DFT results

Within r2SCAN+SOC, zinc at the gallium position in CaRh$_2$GaGe (space group I4mm, no. 107) (1/5 substitution) is found to have a density of states within about 0.4 eV of the Fermi level of 0.397 states/eV per atom.